{"compound": "RbTlZnSiTe4", "space_group": "I222", "method": "HSE06", "net magnetic moment [μB/formula unit]": 0.00}
{"compound": "SrCoPO2", "space_group": "P4/mmm", "method": "LDA", "remark": "another spin order may be lower", "net magnetic moment [μB/formula unit]": 0.98}
{"compound": "CrPSe3", "space_group": "Cmc21", "method": "r2SCAN", "net magnetic moment [μB/formula unit]": 3.0}
{"compound": "La2Zn", "space_group": "Pnma", "method": "r2SCAN", "net magnetic moment [μB/formula unit]": 0.00}
{"compound": "PbMn2SnO6", "space_group": "R3", "method": "r²SCAN+U", "net magnetic moment [μB/formula unit]": 8.0}
{"compound": "Ti2NbBi", "space_group": "P42/mmc", "method": "r²SCAN+rVV10", "net magnetic moment [μB/formula unit]": 1.8}
{"compound": "V7Fe6", "space_group": "R-3m", "method": "PBEsol", "net magnetic moment [μB/formula unit]": 4.34}
{"compound": "CeThCN", "space_group": "R3m", "method": "r2SCAN", "remark": "the magnetic order is undecided", "net magnetic moment [μB/formula unit]": 0.00}
{"compound": "PrYO3", "space_group": "Pnma", "method": "r2SCAN", "remark": "4f moments left out", "net magnetic moment [μB/formula unit]": 0.00}
{"compound": "EuO", "space_group": "Fm-3m", "method": "r2SCAN", "net magnetic moment [μB/formula unit]": 7.0}
{"compound": "TlSr2MnO5", "space_group": "P4/mmm", "method": "r²SCAN+U", "net magnetic moment [μB/formula unit]": 0.00}
{"compound": "TiFe14Ga", "space_group": "Cmmm", "method": "r2SCAN", "net magnetic moment [μB/formula unit]": 34.11}
{"compound": "Ba2CaBiO6", "space_group": "R-3", "method": "r2SCAN", "net magnetic moment [μB/formula unit]": 1.0}
{"compound": "Cr2NiIn", "space_group": "F-43m", "method": "r2SCAN", "net magnetic moment [μB/formula unit]": 0.82}
{"compound": "Li8MgNi", "space_group": "P4/nmm", "method": "r2SCAN", "net magnetic moment [μB/formula unit]": 0.00}
{"compound": "CeTeCl", "space_group": "P4/nmm", "method": "r2SCAN", "remark": "other calculations of this phase find no net moment", "net magnetic moment [μB/formula unit]": 1.00}
{"compound": "LaTl7", "space_group": "Fm-3m", "method": "r2SCAN", "net magnetic moment [μB/formula unit]": 0.00}
{"compound": "CsGaS2", "space_group": "I222", "method": "r²SCAN+rVV10", "net magnetic moment [μB/formula unit]": 0.00}
{"compound": "MgZnF4", "space_group": "I41/a", "method": "r²SCAN+rVV10", "net magnetic moment [μB/formula unit]": 0.00}
{"compound": "Ta5Ni4As4", "space_group": "I4/m", "method": "r2SCAN", "net magnetic moment [μB/formula unit]": 0.00}
{"compound": "TlBiS2", "space_group": "P63/mmc", "method": "r2SCAN", "net magnetic moment [μB/formula unit]": 0.00}
{"compound": "DyThAsS2", "space_group": "Pnma", "method": "r2SCAN", "remark": "4f moments left out", "net magnetic moment [μB/formula unit]": 0.00}
{"compound": "TlAuSe", "space_group": "Pmma", "method": "r²SCAN+rVV10", "net magnetic moment [μB/formula unit]": 0.00}
{"compound": "VO2(M1)", "space_group": "P21/c", "method": "r²SCAN+U", "net magnetic moment [μB/formula unit]": 0.00}
{"compound": "TlBaInF6", "space_group": "F-43m", "method": "HSE06", "net magnetic moment [μB/formula unit]": 0.00}
{"compound": "Fe3PdSb4", "space_group": "P63/mmc", "method": "PBEsol", "remark": "the magnetic order is undecided", "net magnetic moment [μB/formula unit]": 0.00}
{"compound": "double perovskite Rb2NaInF6", "method": "r2SCAN", "net magnetic moment [μB/formula unit]": 0.00}
{"compound": "RuNbO4", "space_group": "Cmmm", "method": "HSEsol", "net magnetic moment [μB/formula unit]": 1.07}
{"compound": "BaTa4O6", "space_group": "P4/mmm", "method": "HSE06", "net magnetic moment [μB/formula unit]": 0.00}
{"compound": "Ti4CoNiCu2", "space_group": "P4mm", "method": "LDA", "remark": "another spin order may be lower", "net magnetic moment [μB/formula unit]": 0.66}
{"compound": "GdNi5", "space_group": "P6/mmm", "method": "r2SCAN", "net magnetic moment [μB/formula unit]": 8.80}
{"compound": "Ra2MgTeO6", "space_group": "P63mc", "method": "r2SCAN", "net magnetic moment [μB/formula unit]": 0.00}